Computed values

With r2SCAN+U, we obtain for liebenbergite (Ni2SiO4) a mean on site force constant (Ni) of 200 N/m, a mean on site force constant (Si) of 706 N/m and a mean on site force constant (O) of 292 N/m.